Calculated properties

crystal	symmetry	system	functional	E_ads of COOH (HSE06+D4) [eV]	E_ads of HCOO (HSE06+D4) [eV]	adsorption energy of COOH relative to that of HCOO at the HSE06-D4 level [eV]
CoAu7Bi6Sb10	R-3	(01-12) surface	the study of adsorption in HSE06+D4 (starting from r²SCAN's structures)	-1.15	-1.42	0.27